Computed values

Within WC, SiGe in P-6m2, #187 (remark: doubtful: it includes the strain energy of another functional's geometry) is found to have an energy relative to the zinc blende structure of 7.80 meV/atom.